GaSb was studied in PBE, where its cell volume (Z = 4) equals 240.1 Å³. Within rev-vdW-DF2, Ge2BiScO5 (P3m1) is found to have a cell volume of 130.7 Å³, a number of formula units Z of 1 and a volume per atom of 14.53 Å³. Ba<sub>2</sub>SrZr<sub>2</sub>PbO<sub>9</sub> (P-3m1, trigonal) was studied in MACE-MPA-0 (machine-learned potential), where its cell volume (15 atoms) equals 232.9 Å³ and its volume per atom equals 15.53 Å³. NaLi2AsS4 (I-42m) was studied in r²SCAN, where its cell volume (16 atoms) equals 336.2 Å³. TaVN<sub>2</sub> (P-6m2, hexagonal) was studied in PET-OMAD-S (machine-learned potential), where its cell volume (4 atoms) equals 38.35 Å³ and its volume per atom equals 9.588 Å³. Al2SiO5 (C2/c) was studied in MACE-MPA-0 (machine-learned potential), where its cell volume equals 278.4 Å³ and its number of formula units Z equals 4. Within PBE, NbSiAs (P4/nmm, tetragonal) is found to have a cell volume of 98.11 Å³ and a number of formula units Z of 2. Within PET-OMAD-S+D3(BJ) (machine-learned potential), orthorhombic BaI<sub>2</sub> is found to have a cell volume (12 atoms) of 458.1 Å³. Within PBE, FePt (Pm-3m, cubic) (remark: not the ground state) is found to have a cell volume of 28.53 Å³, a number of atoms in the cell of 2 and a volume per atom of 14.27 Å³. Within r²SCAN+rVV10, Rh<sub>2</sub>GaAs (Pmc2<sub>1</sub>, orthorhombic) is found to have a cell volume (Z = 2) of 120.6 Å³ and a volume per atom of 15.07 Å³. ZrSi<sub>4</sub>C<sub>3</sub>Ge<sub>2</sub> (R3m, rhombohedral) was studied in rev-vdW-DF2, where its cell volume (hexagonal axes, Z = 3) equals 430.6 Å³. ZnV<sub>2</sub>O<sub>6</sub> (C2, monoclinic) was studied in PET-MAD-S 1.6 (machine-learned potential) (remark: doubtful), where its cell volume equals 229.1 Å³ and its number of formula units Z equals 2.